Computed values

At the r2SCAN+rVV10 with HSE06 band edges level, PtP2(100) [Pa-3] with a Cu3Sn(001) [Pmmn] overlayer (remark: this method failed a lab check: a barrier's change between two metals on one substrate) shows an electron barrier of 0.882 eV and a hole barrier of 0.875 eV.

At the r2SCAN+rVV10 with HSE06 band edges level, I-43d Y2C3(110) on P42/mnm SnO2(100) (remark: this method failed a lab check: a barrier's change between two metals on one substrate) shows an electron barrier of -0.48 eV and a hole barrier of 3.34 eV.

At the r2SCAN+rVV10 with HSE06 band edges level, LaAlO3(10−14) with a Cu3Au(111) overlayer shows an electron barrier of 1.77 eV.

According to r2SCAN with HSE06 band edges, PdSn3 on SiGe(001) (remark: this method failed its lab check) has an electron barrier of 0.72 eV and a hole barrier of 0.31 eV.

According to r2SCAN with HSE06 band edges, a ScRh contact to GaAs(100) (remark: this method failed its lab check) has an electron barrier of 0.59 eV and a hole barrier of 0.63 eV.

At the r2SCAN with HSE06 band edges level, a Sc5Si3 contact to Si(100), with interfacial Bi (remark: this method failed its lab check) shows an electron barrier of 0.25 eV and a hole barrier of 0.87 eV.

At the HSE06 hybrid DFT level, hydrogen at an interfacial interstitial position in the TiSi(001)/Si(111) contact (impurity sheet density 1.95×10¹⁴ cm⁻²) (remark: an idealized interface; the same calculation in r2SCAN failed its lab check) shows an electron barrier of 0.32 eV and a hole barrier of 0.83 eV.

At the r2SCAN+rVV10 with HSE06 band edges level, LiF(100) [Fm-3m] with an In(101) [I4/mmm] overlayer (remark: this method failed a lab check: a barrier's change between two metals on one substrate) shows an electron barrier of 5.96 eV and a hole barrier of 5.89 eV.

At the r2SCAN+rVV10 with HSE06 band edges level, Cu2ZnSnS4(100) [I-4] with an Er(10-10) [P63/mmc] overlayer (remark: this method failed a lab check: a barrier's change between two metals on one substrate; 4f levels left out) shows an electron barrier of 0.26 eV and a hole barrier of 1.07 eV.

At the r2SCAN+rVV10 with HSE06 band edges level, SrO(100) [Fm-3m] with a TiSi2(111) [Fddd] overlayer (remark: this method failed a lab check: a barrier's change between two metals on one substrate) shows an electron barrier of 1.46 eV and a hole barrier of 3.32 eV.

According to r2SCAN with HSE06 band edges, an YRh2 contact to Si(110) (remark: this method failed its lab check) has an electron barrier of 0.67 eV and a hole barrier of 0.45 eV.

According to r2SCAN+rVV10 with HSE06 band edges, BaBr2(100) [Pnma] with an In(001) [I4/mmm] overlayer (remark: this method failed a lab check: a barrier's change between two metals on one substrate) has an electron barrier of 1.81 eV and a hole barrier of 3.39 eV.

At the r2SCAN with HSE06 band edges level, an IrO2 contact to Ga2AsP(001) (remark: this method failed a lab check: a barrier's change between two contacts on one III–V crystal; this method failed a lab check: a barrier's change between two nitrides or other such compounds on Si or Ge) shows an electron barrier of 1.23 eV and a hole barrier of 0.58 eV.

At the r2SCAN+rVV10 with HSE06 band edges level, CuAlS2(110) [I-42d] with a HoMg(110) [Pm-3m] overlayer (remark: this method failed a lab check: a barrier's change between two metals on one substrate; 4f levels left out) shows an electron barrier of 1.12 eV and a hole barrier of 2.01 eV.

According to r2SCAN with HSE06 band edges, a MnSi contact to SiGe(100) has an electron barrier of 0.67 eV and a hole barrier of 0.37 eV.

According to r2SCAN with HSE06 band edges, a Rh2P contact to Si(100) (remark: this method failed its lab check) has an electron barrier of 0.48 eV and a hole barrier of 0.64 eV.

According to r2SCAN+rVV10 with HSE06 band edges, InGaO3(11-20) [P63/mmc] with a NiAl(110) [Pm-3m] overlayer (remark: this method failed a lab check: a barrier's change between two metals on one substrate) has an electron barrier of -0.09 eV and a hole barrier of 3.39 eV.

At the r2SCAN+rVV10 with HSE06 band edges level, LiNbO3(11−20) with a Pt(001) overlayer shows an electron barrier of 1.54 eV.

At the r2SCAN+rVV10 with HSE06 band edges level, SrMoO4(112) with a Cd(0001) overlayer shows an electron barrier of 0.86 eV.

According to r2SCAN+rVV10 with HSE06 band edges, CuPd(110) on AlF3(01−12) (rhombohedral trifluoride structure) has an electron barrier of 2.21 eV.

At the r2SCAN+rVV10 with HSE06 band edges level, R-3m MoB2(01-12) on P-3m1 Rb2PtC2(10-10) (remark: this method failed a lab check: a barrier's change between two metals on one substrate) shows an electron barrier of 0.22 eV and a hole barrier of 1.27 eV.

According to r2SCAN+rVV10 with HSE06 band edges, the 1L-MoSSe (S side down)/Pt(111) interface (remark: this method failed a lab check: a barrier's change between two contacts, against spectra) has an electron barrier of 0.726 eV and a hole barrier of 1.222 eV.

At the r2SCAN+rVV10 with HSE06 band edges level, Nd2O3(0001) [P-3m1] with a ZrN(100) [Fm-3m] overlayer (remark: this method failed a lab check: a barrier's change between two metals on one substrate; 4f levels left out) shows an electron barrier of 1.17 eV and a hole barrier of 4.10 eV.

At the r2SCAN+rVV10 with HSE06 band edges level, MoS2(0001) [R3m] with a FeCo(110) [Pm-3m] overlayer (remark: this method failed a lab check: a barrier's change between two metals on one substrate) shows an electron barrier of 0.59 eV and a hole barrier of 0.82 eV.

At the r2SCAN with HSE06 band edges level, RhGa on β-Ga2O3(100) (remark: this method failed its lab check) shows an electron barrier of 0.86 eV and a hole barrier of 3.33 eV.

At the r2SCAN+rVV10 with HSE06 band edges level, YF3(111) with a Ga(010) overlayer shows an electron barrier of 4.09 eV.

According to r2SCAN with HSE06 band edges, a Sc3CoC4 contact to O-terminated diamond(100) (remark: this method failed its lab check) has an electron barrier of 3.83 eV and a hole barrier of 1.46 eV.

According to r2SCAN+rVV10 with HSE06 band edges, HfO2(100) [Pca21] with a ZrB2(11-20) [P6/mmm] overlayer (remark: this method failed a lab check: a barrier's change between two metals on one substrate) has an electron barrier of 2.10 eV and a hole barrier of 3.94 eV.

According to r2SCAN+rVV10 with HSE06 band edges, RbTbSe2(11-20) [R-3m] with a HgIn(10-14) [R-3m] overlayer, fit 2 (remark: this method failed a lab check: a barrier's change between two metals on one substrate; 4f levels left out) has an electron barrier of 0.664 eV and a hole barrier of 1.87 eV.

At the r2SCAN with HSE06 band edges level, a TaRh3 contact to Ge(100) (remark: this method failed its lab check) shows an electron barrier of 0.58 eV and a hole barrier of 0.07 eV.

At the r2SCAN with HSE06 band edges level, a Hf2Ga contact to GaN(10-10) (remark: this method failed its lab check) shows an electron barrier of 0.53 eV and a hole barrier of 2.62 eV.

At the r2SCAN with HSE06 band edges level, a Nb3Pb contact to Cd2SeTe(001) (remark: this method failed its lab check) shows an electron barrier of -0.01 eV and a hole barrier of 1.11 eV.